DFT results

formula	space group	case	method	result
lanthanum iron silicide (LaFe3Si2)	P6_3/mmc	-	r2SCAN	partial DOS of La 5d states at EF per eV and La atom 0.49; partial DOS of La 4f states at EF per eV and La atom 0.070; partial DOS of Fe 3d states at EF per eV and Fe atom 0.59; partial DOS of Si 3p states at EF per eV and Si atom 0.21
UNpIr6 intermetallic	P4/mmm	-	r2SCAN	ρλ product along the least favorable axis 15.6 ×10⁻¹⁶ Ω m²
WYMgCaO6	Cm	-	HSE06	ΔEf -2.7 eV atom⁻¹
titanium tantalum carbide (Ti2TaC)	P6_3/mmc	at a pressure of 10 GPa	HSE03	electronic density of states near the Fermi level (within about 0.2 eV) 0.675 states/eV per atom